{"compound": "MgNbNi4", "space_group": "F-43m, No. 216", "method": "r2SCAN", "mean Bader basin volume (Mg) [Å³]": 5.2, "mean Bader basin volume (Nb) [Å³]": 15.5, "mean Bader basin volume (Ni) [Å³]": 13.7}
{"compound": "Hg3BeSe4", "space_group": "I-42m, No. 121", "method": "r2SCAN+rVV10", "rms displacement along one axis at 298 K (Hg) [Å]": 0.186, "rms displacement along one axis at 298 K (Be) [Å]": 0.119, "rms displacement along one axis at 298 K (Se) [Å]": 0.127}
{"compound": "NaCl-type dysprosium phosphide", "method": "r2SCAN", "volume [Å³/atom]": 23}
{"compound": "Ta4AlC3 MAX phase", "system": "C-site Ge (site 1 of 2), 4.17% Ge", "method": "M11-L", "density of states within about 0.4 eV of the Fermi level [states/eV per atom]": 0.327}